{"compound": "NiNbHfSi2", "space_group": "C2/m, monoclinic", "method": "r2SCAN", "elastic constant (C46) [GPa]": 9.1}
{"compound": "BaSnO3 (barium tin oxide)", "space_group": "P21/c, monoclinic", "method": "r2SCAN", "elastic constant (C46) [GPa]": -12.9}
{"compound": "BaFe3C4O12", "space_group": "R3, rhombohedral", "method": "r2SCAN+U", "elastic constant (C11) [GPa]": 129, "elastic constant (C12) [GPa]": 133, "elastic constant (C13) [GPa]": 63.9, "elastic constant (C33) [GPa]": 89.2, "elastic constant (C44) [GPa]": 2.1, "elastic constant (C14) [GPa]": -20.8}
{"compound": "SnGa2ZnBa", "space_group": "Imm2, orthorhombic", "method": "r2SCAN", "elastic constant (C44) [GPa]": 36.8, "elastic constant (C55) [GPa]": 28.9, "elastic constant (C66) [GPa]": 36.2}